Compound  Symmetry  System  Theory  Remark  Result
Cd3TiRh4  #123  -  PET-OMat-S (machine-learned potential)  without LO-TO splitting  highest-frequency Γ mode without LO–TO splitting 228 cm^-1
NiRu3Al4  #47  -  r2SCAN meta-GGA  -  superconducting Tc (mu* = 0.10) 0.00 K; superconducting Tc (mu* = 0.16) 0.00 K
Sc4CuAg3  P4/mmm  -  r2SCAN meta-GGA  -  reflectance (λ = 450 nm) 36 %; reflectance (λ = 550 nm) 33 %; reflectance (λ = 633 nm) 45 %; reflectance (λ = 650 nm) 47 %
C10H8CdCl2N2  #50  electron transport  HSE06 with spin–orbit coupling  The electrons are so heavy that they may hop rather than move in bands, which the calculation assumes  S at carrier concentration 1e+18 cm⁻³ and T = 600 K -733 μV/K; S at carrier concentration 1e+19 cm⁻³ and T = 600 K -534 μV/K; S at carrier concentration 1e+20 cm⁻³ and T = 600 K -335 μV/K; S at carrier concentration 1e+21 cm⁻³ and T = 600 K -130 μV/K
Rb2Al2Si3O10  #43  -  r2SCAN meta-GGA  -  rms atomic displacement of rubidium per Cartesian direction at 0 K 0.060 Å; rms atomic displacement of aluminum per Cartesian direction at 0 K 0.046 Å; rms atomic displacement of silicon per Cartesian direction at 0 K 0.044 Å; rms atomic displacement of oxygen per Cartesian direction at 0 K 0.062 Å
Sr3Si4  #15  -  r2SCAN meta-GGA  -  mass density 3.49 g/cm³; formation energy with respect to competing phases 12 meV atom⁻¹; cohesive energy per atom 3.92 eV per atom; DOS at EF 0.45 per eV per atom
Y5Te  #123  -  r2SCAN meta-GGA  -  volume per atom 31 Å^3/atom
RbBeRhSe3  Cmcm  -  r2SCAN meta-GGA  -  hull distance 49 meV atom⁻¹; cohesive energy per atom 3.77 eV per atom; mass density 5.17 g/cm³
Sn5Ge10Pb  #156  under biaxial strain of -2% in the (0001) plane  r2SCAN meta-GGA  -  unit cell dimension a 4.173 Å; unit-cell parameter c 28.44 Å; mass density 5.910 g/cm³; avg. NN distance rNN 2.545 Å; d_min(Ge–first shell) 2.437 Å; distance from germanium to the furthest atom in its first coordination sphere 2.749 Å
Tl3ScPu2Te6  #12  -  r2SCAN+rVV10  -  volume per atom 34 Å^3/atom
Mg2CdSe3  #9  cadmium vacancy, at the defect's most favorable μ limit  r2SCAN+rVV10 with HSE06 band edges  -  formation energy (EF = Eg/2) 1.90 eV
Bi(0001)/Ta-terminated Ta2AlC(0001) interface  -  -  r2SCAN+rVV10  -  interfacial work of separation 1.76 J/m^2; Wad (capped at 2γ_metal) 0.62 J/m^2; Young–Dupré contact angle 0 deg; equilibrium interfacial distance d0 2.47 Å
Pd(AsF6)2  #2  -  r2SCAN+rVV10  -  bulk modulus K 28 GPa
Mg2Zr2(TeO6)(BO3)2  C2  -  r2SCAN meta-GGA  -  mass density 4.68 g/cm³; formation energy with respect to competing phases 19 meV atom⁻¹; cohesive energy per atom 6.09 eV per atom
Sc4Ag2InGa  #166  -  r2SCAN meta-GGA  -  real part of the dielectric constant at a wavelength of 633 nm 1.7; absorptive part ε2 of the complex permittivity for 633 nm light 16
HfIr4Sn6  I-42m  -  r2SCAN meta-GGA  -  Fermi-level density of states g(EF) in the presence of SOC 0.33 per eV per atom
RbK3Np2Se6  #12  -  r2SCAN+rVV10  -  absolute local spin moment on Np including SOC 2.83 μ_B
KHgAs  P63/mmc  holes  r2SCAN with spin–orbit coupling  The undoped crystal's own electrons and holes change the coefficient by 10 μV/K or more up to 10²⁰ per cm³ at 300 K, up to 10²⁰ at 600 K and up to 10²⁰ at 900 K, and the second set's often at heavier doping and lower temperature too. Those values, of which some even have their sign reversed, hang on the gap, and on giving electrons and holes the same relaxation time. r2SCAN usually makes a gap too narrow  S at carrier concentration 1e+18 cm⁻³ and T = 600 K -77 μV/K; S at carrier concentration 1e+19 cm⁻³ and T = 600 K -57 μV/K; S at carrier concentration 1e+20 cm⁻³ and T = 600 K 109 μV/K; S at carrier concentration 1e+21 cm⁻³ and T = 600 K 53 μV/K
B4PN3  Imm2  -  DFT-LDA  -  directional harmonic mean hole mass ⟨1/mh*⟩⁻¹ 0.710 m_0
In2Te2Se  #9  -  r2SCAN meta-GGA  -  electronic dielectric permittivity εel (r2SCAN meta-GGA) 8.08
Al2O3  #36  -  a fit to the RPA's screening (on r2SCAN's bands)  -  reciprocal screening length 1.34 Å⁻¹
LaYMg2  #123  -  r2SCAN meta-GGA  -  interband imaginary permittivity ε″ at 3 eV 10; interband imaginary permittivity ε″ at 5 eV 4.0
defect chalcopyrite HgAl2Se4  I-4  Hg vacancy, in the growth that favours it most  r2SCAN with HSE06 band edges  further charges may be stable  E_f(q = +4, EF = E_VBM) 1.13 eV; E_f(q = +3, EF = E_VBM) 0.70 eV; E_f(q = +2, EF = E_VBM) 0.66 eV; E_f(q = 0, EF = E_VBM) 2.13 eV; E_f(q = -1, EF = E_VBM) 2.53 eV; E_f(q = -2, EF = E_VBM) 3.82 eV
MgTi2O4  Cmcm  -  r2SCAN+rVV10  -  ωp,a 3.43 eV; unscreened plasma frequency along b 2.43 eV; ωp,c 1.01 eV; plasma frequency maximized over polarization directions 3.43 eV
NiAu6Zn2  C2/m  -  r2SCAN meta-GGA  -  reflectance (λ = 450 nm) 55 %; reflectance (λ = 550 nm) 73 %; reflectance (λ = 633 nm) 76 %; reflectance (λ = 650 nm) 76 %
Cu2AuGa  #59  (010) face, 2 Cu termination above AuGa  r2SCAN meta-GGA  -  WF 4.5 eV
Al2AsSb  #156  under biaxial strain of -0.5% in the (0001) plane  DFT (PBEsol)  -  E(ε) − E(0) 0.560 meV atom⁻¹; ⟨σ∥⟩ (tension positive) -0.681 GPa
Cu2CdGeTeS3  #8  electron transport  r2SCAN with spin–orbit coupling  The undoped crystal's own electrons and holes change the coefficient by 10 μV/K or more up to 10¹⁸ per cm³ at 600 K and up to 10¹⁹ at 900 K, and the second set's often at heavier doping and lower temperature too. Those values hang on the gap, and on giving electrons and holes the same relaxation time. r2SCAN usually makes a gap too narrow. HSE06 gives these bands a gap of 1.17 eV  S at carrier concentration 1e+18 cm⁻³ and T = 900 K -219 μV/K; S at carrier concentration 1e+19 cm⁻³ and T = 900 K -231 μV/K; S at carrier concentration 1e+20 cm⁻³ and T = 900 K -135 μV/K
VPd6Au2  #189  -  r2SCAN meta-GGA  -  shear modulus μ 43.9 GPa; Young's modulus E 121 GPa; Poisson's ratio ν 0.38; mass density 12.9 g/cm³; K 167 GPa; Ranganathan–Ostoja-Starzewski anisotropy index 0.77
Cu(001) on MgTiO3(10−14) (ilmenite structure)  -  -  r2SCAN+rVV10  this method failed a lab check: a work of adhesion's change between two substrates  interfacial work of separation 1.06 J/m^2; Wad (capped at 2γ_metal) 1.06 J/m^2; Young–Dupré contact angle 118 deg
Sc5Rh4Cu  #123  -  SG4  -  volume per atom 16 Å^3/atom
cubic diamond (C)  -  complex formed by substitutional aluminum and substitutional oxygen  r2SCAN meta-GGA  -  (+1/0) CTL above the VBM 0.53 eV; (0/-1) CTL above the VBM 2.54 eV; (-1/-2) CTL above the VBM 3.90 eV